First-principles data

RbAuI3 [C2/m]
functional: HSE06 + SOC
intrinsic electrical conductivity in the most conductive direction divided by the relaxation time at 600 K: 0.010 ×10¹⁸ per Ω m s
intrinsic electrical conductivity in the most conductive direction divided by the relaxation time at 900 K: 0.22 ×10¹⁸ per Ω m s
σ2/τ (undoped, 600 K): 0.0077 ×10¹⁸ per Ω m s
σ2/τ (undoped, 900 K): 0.15 ×10¹⁸ per Ω m s
intrinsic conductivity per relaxation time σ/τ at 600 K along the least conductive axis: 0.00021 ×10¹⁸ per Ω m s
intrinsic conductivity per relaxation time σ/τ at 900 K along the least conductive axis: 0.0053 ×10¹⁸ per Ω m s

YTa3N6 [P21/m]
functional: r2SCAN + SOC
remark: The undoped crystal's own electrons and holes change the coefficient by 10 μV/K or more up to 10¹⁹ per cm³ at 900 K, and the second set's often at heavier doping and lower temperature too. Those values hang on the gap, and on giving electrons and holes the same relaxation time. r2SCAN usually makes a gap too narrow. HSE06 gives these bands a gap of 1.29 eV
intrinsic electrical conductivity in the most conductive direction divided by the relaxation time at 600 K: 0.0032 ×10¹⁸ per Ω m s
intrinsic electrical conductivity in the most conductive direction divided by the relaxation time at 900 K: 0.082 ×10¹⁸ per Ω m s
σ2/τ (undoped, 600 K): 0.0025 ×10¹⁸ per Ω m s
σ2/τ (undoped, 900 K): 0.061 ×10¹⁸ per Ω m s
intrinsic conductivity per relaxation time σ/τ at 600 K along the least conductive axis: 0.0010 ×10¹⁸ per Ω m s
intrinsic conductivity per relaxation time σ/τ at 900 K along the least conductive axis: 0.025 ×10¹⁸ per Ω m s

DyP [Fm-3m]
functional: HSE
300 K conductivity-to-relaxation-time ratio (undoped): 67 ×10¹⁸ per Ω m s
600 K conductivity-to-relaxation-time ratio (undoped): 69 ×10¹⁸ per Ω m s
900 K conductivity-to-relaxation-time ratio (undoped): 72 ×10¹⁸ per Ω m s

TeSe5 [C2]
functional: r2SCAN + SOC
remark: The undoped crystal's own electrons and holes change the coefficient by 10 μV/K or more up to 10¹⁸ per cm³ at 900 K, and the second set's often at heavier doping and lower temperature too. Those values hang on the gap, and on giving electrons and holes the same relaxation time. r2SCAN usually makes a gap too narrow. HSE06 gives these bands a gap of 1.30 eV
intrinsic electrical conductivity in the most conductive direction divided by the relaxation time at 600 K: 0.0036 ×10¹⁸ per Ω m s
intrinsic electrical conductivity in the most conductive direction divided by the relaxation time at 900 K: 0.11 ×10¹⁸ per Ω m s
σ2/τ (undoped, 600 K): 0.0017 ×10¹⁸ per Ω m s
σ2/τ (undoped, 900 K): 0.050 ×10¹⁸ per Ω m s
intrinsic conductivity per relaxation time σ/τ at 600 K along the least conductive axis: 0.0016 ×10¹⁸ per Ω m s
intrinsic conductivity per relaxation time σ/τ at 900 K along the least conductive axis: 0.047 ×10¹⁸ per Ω m s

rhombohedral Cu₃Mg₂SbO₆ [R-3c, no. 167]
functional: r2SCAN + SOC
remark: The undoped crystal's own electrons and holes change the coefficient by 10 μV/K or more up to 10¹⁸ per cm³ at 900 K, and the second set's often at heavier doping and lower temperature too. Those values hang on the gap, and on giving electrons and holes the same relaxation time. r2SCAN usually makes a gap too narrow. HSE06 gives these bands a gap of 2.50 eV
900 K conductivity-to-relaxation-time ratio (undoped): 0.0024 ×10¹⁸ per Ω m s

tetragonal Zn₂SnGeP₄ [I-4, no. 82]
functional: HSE06 + SOC
900 K conductivity-to-relaxation-time ratio (undoped): 0.00011 ×10¹⁸ per Ω m s

monoclinic Ba₂Bi₂O₂Se₃ [C2/m, no. 12]
functional: r2SCAN + SOC
remark: The undoped crystal's own electrons and holes change the coefficient by 10 μV/K or more up to 10¹⁸ per cm³ at 900 K, and the second set's often at heavier doping and lower temperature too. Those values hang on the gap, and on giving electrons and holes the same relaxation time. r2SCAN usually makes a gap too narrow. HSE06 gives these bands a gap of 1.42 eV
intrinsic electrical conductivity in the most conductive direction divided by the relaxation time at 600 K: 0.00020 ×10¹⁸ per Ω m s
intrinsic electrical conductivity in the most conductive direction divided by the relaxation time at 900 K: 0.017 ×10¹⁸ per Ω m s
σ2/τ (undoped, 600 K): 8.4e-05 ×10¹⁸ per Ω m s
σ2/τ (undoped, 900 K): 0.0065 ×10¹⁸ per Ω m s
intrinsic conductivity per relaxation time σ/τ at 600 K along the least conductive axis: 2.3e-05 ×10¹⁸ per Ω m s
intrinsic conductivity per relaxation time σ/τ at 900 K along the least conductive axis: 0.0017 ×10¹⁸ per Ω m s

monoclinic Ba₂SrCa₃Te₆ [C2/m, no. 12]
functional: HSE06 + SOC
intrinsic electrical conductivity in the most conductive direction divided by the relaxation time at 900 K: 4.4e-05 ×10¹⁸ per Ω m s
σ2/τ (undoped, 900 K): 4.3e-05 ×10¹⁸ per Ω m s
intrinsic conductivity per relaxation time σ/τ at 900 K along the least conductive axis: 4.1e-05 ×10¹⁸ per Ω m s

monoclinic BiRuSe [P2₁/c, no. 14]
functional: HSE06 + SOC
600 K conductivity-to-relaxation-time ratio (undoped): 0.0033 ×10¹⁸ per Ω m s
900 K conductivity-to-relaxation-time ratio (undoped): 0.086 ×10¹⁸ per Ω m s

gallium(III) antimonide
functional: r2SCAN + SOC
remark: The undoped crystal's own electrons and holes change the coefficient by 10 μV/K or more up to 10¹⁸ per cm³ at 600 K and up to 10¹⁹ at 900 K, and the second set's often at heavier doping and lower temperature too. Those values, of which some even have their sign reversed, hang on the gap, and on giving electrons and holes the same relaxation time. r2SCAN usually makes a gap too narrow. HSE06 gives these bands a gap of 0.66 eV
300 K conductivity-to-relaxation-time ratio (undoped): 0.0025 ×10¹⁸ per Ω m s
600 K conductivity-to-relaxation-time ratio (undoped): 0.12 ×10¹⁸ per Ω m s
900 K conductivity-to-relaxation-time ratio (undoped): 0.72 ×10¹⁸ per Ω m s

MgZn2P2 [P-3m1]
functional: r2SCAN + SOC
remark: The undoped crystal's own electrons and holes change the coefficient by 10 μV/K or more up to 10¹⁸ per cm³ at 900 K, and the second set's often at heavier doping and lower temperature too. Those values hang on the gap, and on giving electrons and holes the same relaxation time. r2SCAN usually makes a gap too narrow. HSE06 gives these bands a gap of 1.22 eV
600 K conductivity-to-relaxation-time ratio (undoped): 0.0017 ×10¹⁸ per Ω m s
900 K conductivity-to-relaxation-time ratio (undoped): 0.062 ×10¹⁸ per Ω m s

monoclinic GaAlTe₃ [Cc, no. 9]
functional: HSE06 + SOC
600 K conductivity-to-relaxation-time ratio (undoped): 2.9e-05 ×10¹⁸ per Ω m s
900 K conductivity-to-relaxation-time ratio (undoped): 0.0030 ×10¹⁸ per Ω m s

trigonal AgScP₂Se₆ [P-31c, no. 163]
functional: r2SCAN + SOC
σa/τ (undoped, 900 K): 0.00042 ×10¹⁸ per Ω m s
undoped electrical conductivity over relaxation time along the c axis at 900 K: 0.00021 ×10¹⁸ per Ω m s

monoclinic YAg₂SbS₄ [P2/m, no. 10]
functional: HSE06 + SOC
600 K conductivity-to-relaxation-time ratio (undoped): 0.0021 ×10¹⁸ per Ω m s
900 K conductivity-to-relaxation-time ratio (undoped): 0.059 ×10¹⁸ per Ω m s

Cu3VTe2Se2 [Cmm2]
functional: r2SCAN + SOC
remark: The undoped crystal's own electrons and holes change the coefficient by 10 μV/K or more up to 10¹⁸ per cm³ at 600 K and up to 10¹⁹ at 900 K, and the second set's often at heavier doping and lower temperature too. Those values hang on the gap, and on giving electrons and holes the same relaxation time. r2SCAN usually makes a gap too narrow
σa/τ (undoped, 600 K): 0.017 ×10¹⁸ per Ω m s
σa/τ (undoped, 900 K): 0.27 ×10¹⁸ per Ω m s
σb/τ (undoped, 600 K): 0.013 ×10¹⁸ per Ω m s
σb/τ (undoped, 900 K): 0.22 ×10¹⁸ per Ω m s
undoped electrical conductivity over relaxation time along the c axis at 600 K: 0.012 ×10¹⁸ per Ω m s
undoped electrical conductivity over relaxation time along the c axis at 900 K: 0.19 ×10¹⁸ per Ω m s

hexagonal BaNbO₃ [P6₃/mmc, no. 194]
functional: HSE06 + SOC
σa/τ (undoped, 600 K): 0.0015 ×10¹⁸ per Ω m s
σa/τ (undoped, 900 K): 0.042 ×10¹⁸ per Ω m s
undoped electrical conductivity over relaxation time along the c axis at 600 K: 0.0044 ×10¹⁸ per Ω m s
undoped electrical conductivity over relaxation time along the c axis at 900 K: 0.12 ×10¹⁸ per Ω m s

monoclinic LaInGeS₄ [P2₁, no. 4]
functional: r2SCAN + SOC
intrinsic electrical conductivity in the most conductive direction divided by the relaxation time at 900 K: 0.00026 ×10¹⁸ per Ω m s
σ2/τ (undoped, 900 K): 0.00017 ×10¹⁸ per Ω m s
intrinsic conductivity per relaxation time σ/τ at 900 K along the least conductive axis: 0.00015 ×10¹⁸ per Ω m s

defect chalcopyrite zinc gallium telluride
functional: r2SCAN + SOC
600 K conductivity-to-relaxation-time ratio (undoped): 6.1e-05 ×10¹⁸ per Ω m s
900 K conductivity-to-relaxation-time ratio (undoped): 0.0055 ×10¹⁸ per Ω m s

tetragonal BaZnPF [P4/nmm, no. 129]
functional: r2SCAN + SOC
remark: The undoped crystal's own electrons and holes change the coefficient by 10 μV/K or more up to 10¹⁸ per cm³ at 600 K and up to 10¹⁹ at 900 K, and the second set's often at heavier doping and lower temperature too. Those values hang on the gap, and on giving electrons and holes the same relaxation time. r2SCAN usually makes a gap too narrow. HSE06 gives these bands a gap of 1.19 eV
σa/τ (undoped, 600 K): 0.015 ×10¹⁸ per Ω m s
σa/τ (undoped, 900 K): 0.25 ×10¹⁸ per Ω m s
undoped electrical conductivity over relaxation time along the c axis at 600 K: 0.00056 ×10¹⁸ per Ω m s
undoped electrical conductivity over relaxation time along the c axis at 900 K: 0.0069 ×10¹⁸ per Ω m s

monoclinic Zr₃Ni₂Pd₂Sb₄ [Pm, no. 6]
functional: HSE06 + SOC
intrinsic conductivity per relaxation time σ/τ at 300 K along the least conductive axis: 15 ×10¹⁸ per Ω m s
intrinsic conductivity per relaxation time σ/τ at 600 K along the least conductive axis: 17 ×10¹⁸ per Ω m s
intrinsic conductivity per relaxation time σ/τ at 900 K along the least conductive axis: 18 ×10¹⁸ per Ω m s

Bi2Te3-type indium sesquitelluride [R-3m, no. 166]
functional: r2SCAN + SOC
remark: The undoped crystal's own electrons and holes change the coefficient by 10 μV/K or more up to 10²¹ per cm³ at 300 K, up to 10²¹ at 600 K and up to 10²¹ at 900 K, and the second set's often at heavier doping and lower temperature too. Those values hang on the overlap, and on giving electrons and holes the same relaxation time. r2SCAN can close a real gap. HSE06 gives these bands no gap
σa/τ (undoped, 300 K): 89 ×10¹⁸ per Ω m s
σa/τ (undoped, 600 K): 92 ×10¹⁸ per Ω m s
σa/τ (undoped, 900 K): 97 ×10¹⁸ per Ω m s
undoped electrical conductivity over relaxation time along the c axis at 300 K: 170 ×10¹⁸ per Ω m s
undoped electrical conductivity over relaxation time along the c axis at 600 K: 170 ×10¹⁸ per Ω m s
undoped electrical conductivity over relaxation time along the c axis at 900 K: 160 ×10¹⁸ per Ω m s

orthorhombic Bi₂OSe₂ [Cmc2₁, no. 36]
functional: HSE06 + SOC
600 K conductivity-to-relaxation-time ratio (undoped): 0.0015 ×10¹⁸ per Ω m s
900 K conductivity-to-relaxation-time ratio (undoped): 0.038 ×10¹⁸ per Ω m s

P2TeSe6 [R3]
functional: r2SCAN + SOC
remark: The undoped crystal's own electrons and holes change the coefficient by 10 μV/K or more up to 10¹⁸ per cm³ at 900 K, and the second set's often at heavier doping and lower temperature too. Those values hang on the gap, and on giving electrons and holes the same relaxation time. r2SCAN usually makes a gap too narrow. HSE06 gives these bands a gap of 1.58 eV
σa/τ (undoped, 600 K): 4.5e-05 ×10¹⁸ per Ω m s
σa/τ (undoped, 900 K): 0.0047 ×10¹⁸ per Ω m s
undoped electrical conductivity over relaxation time along the c axis at 600 K: 3.3e-05 ×10¹⁸ per Ω m s
undoped electrical conductivity over relaxation time along the c axis at 900 K: 0.0034 ×10¹⁸ per Ω m s

tetragonal Mg₂ZnCrN₄ [I-42m, no. 121]
functional: r2SCAN + SOC
remark: The undoped crystal's own electrons and holes change the coefficient by 10 μV/K or more up to 10¹⁹ per cm³ at 900 K, and the second set's often at heavier doping and lower temperature too. Those values hang on the gap, and on giving electrons and holes the same relaxation time. r2SCAN usually makes a gap too narrow. HSE06 gives these bands a gap of 1.91 eV
600 K conductivity-to-relaxation-time ratio (undoped): 0.00047 ×10¹⁸ per Ω m s
900 K conductivity-to-relaxation-time ratio (undoped): 0.025 ×10¹⁸ per Ω m s

half-Heusler TmNiSb
functional: r2SCAN + SOC
remark: The undoped crystal's own electrons and holes change the coefficient by 10 μV/K or more up to 10¹⁹ per cm³ at 600 K and up to 10²⁰ at 900 K, and the second set's often at heavier doping and lower temperature too. Those values hang on the gap, and on giving electrons and holes the same relaxation time. In the DFT code and without spin-orbit coupling, HSE06 gives these bands a gap of 0.41 eV
300 K conductivity-to-relaxation-time ratio (undoped): 0.0053 ×10¹⁸ per Ω m s
600 K conductivity-to-relaxation-time ratio (undoped): 0.46 ×10¹⁸ per Ω m s
900 K conductivity-to-relaxation-time ratio (undoped): 2.5 ×10¹⁸ per Ω m s

hexagonal SrZnSi [P6₃/mmc, no. 194]
functional: HSE06 + SOC
300 K conductivity-to-relaxation-time ratio (undoped): 31 ×10¹⁸ per Ω m s
600 K conductivity-to-relaxation-time ratio (undoped): 35 ×10¹⁸ per Ω m s
900 K conductivity-to-relaxation-time ratio (undoped): 41 ×10¹⁸ per Ω m s

Ba5Sb3F [I4/mcm]
functional: HSE06 + SOC
600 K conductivity-to-relaxation-time ratio (undoped): 0.00037 ×10¹⁸ per Ω m s
900 K conductivity-to-relaxation-time ratio (undoped): 0.016 ×10¹⁸ per Ω m s

tetragonal BeCdGe₂As₄ [I-4, no. 82]
functional: HSE06 + SOC
σa/τ (undoped, 600 K): 0.00055 ×10¹⁸ per Ω m s
σa/τ (undoped, 900 K): 0.022 ×10¹⁸ per Ω m s
undoped electrical conductivity over relaxation time along the c axis at 600 K: 0.00041 ×10¹⁸ per Ω m s
undoped electrical conductivity over relaxation time along the c axis at 900 K: 0.016 ×10¹⁸ per Ω m s

Bi2ZnPdO6 [R3]
functional: HSE06 + SOC
900 K conductivity-to-relaxation-time ratio (undoped): 0.00033 ×10¹⁸ per Ω m s

ZrCuSiAs-type LaZnAsO
functional: HSE06 + SOC
σa/τ (undoped, 600 K): 4.3e-05 ×10¹⁸ per Ω m s
σa/τ (undoped, 900 K): 0.0044 ×10¹⁸ per Ω m s
undoped electrical conductivity over relaxation time along the c axis at 600 K: 6.8e-06 ×10¹⁸ per Ω m s
undoped electrical conductivity over relaxation time along the c axis at 900 K: 0.00062 ×10¹⁸ per Ω m s

orthorhombic SrPdPt₂O₆ [Cmmm, no. 65]
functional: r2SCAN + SOC
remark: The undoped crystal's own electrons and holes change the coefficient by 10 μV/K or more up to 10¹⁸ per cm³ at 300 K, up to 10²⁰ at 600 K and up to 10²⁰ at 900 K, and the second set's often at heavier doping and lower temperature too. Those values hang on the gap, and on giving electrons and holes the same relaxation time. r2SCAN usually makes a gap too narrow. HSE06 gives these bands a gap of 1.67 eV
undoped electrical conductivity over relaxation time along the c axis at 300 K: 0.0027 ×10¹⁸ per Ω m s
undoped electrical conductivity over relaxation time along the c axis at 600 K: 0.35 ×10¹⁸ per Ω m s
undoped electrical conductivity over relaxation time along the c axis at 900 K: 2.1 ×10¹⁸ per Ω m s

tetragonal La₂HfN₂S₂ [I4/mmm, no. 139]
functional: HSE06 + SOC
σa/τ (undoped, 900 K): 0.00039 ×10¹⁸ per Ω m s
undoped electrical conductivity over relaxation time along the c axis at 900 K: 4e-05 ×10¹⁸ per Ω m s